According to r²SCANh, ZrBe$_8$Sn$_7$As$_{16}$ [No. 82] has a theoretical energy gap of 1.4 eV.
Measurements on MgSiO3 (enstatite, Pbca) at ambient pressure find a band gap of 8.8 eV (300 K, normal-incidence specular reflectance). According to r2SCAN, magnesium metasilicate [No. 155] (under 4 GPa pressure) has a theoretical energy gap of 6.3 eV.